At the r²SCAN level, SrGeAs2O8 in C2/m, No. 12 shows a calculated energy gap of 3.74 eV.
According to GGA-PBEsol, Al2TaC2 in Immm, No. 71 (at 4.5 GPa) has a calculated energy gap of 0.00 eV.
At the GW (G0W0 from r2SCAN) level, ZnAl2Se2S2 in C2 shows a calculated energy gap of 4.22 eV.
At the r2SCAN+rVV10 level, Rb3Dy2HoS6 in C2/m (remark: 4f levels left out) shows a calculated energy gap of 2.60 eV.
At the r²SCAN level, In4AsS3 in I4/mmm, No. 139 shows a calculated energy gap of 0.00 eV.
According to HSE, Sm5As2O10Cl in C2/m (remark: 4f levels left out) has a calculated energy gap of 4.54 eV.
According to HSE, C6H9BrN4O in P-1, No. 2 has a calculated energy gap of 4.36 eV.
At the HSE12s level, TiNbVN3 in Cm, No. 8 shows a calculated energy gap of 0.00 eV.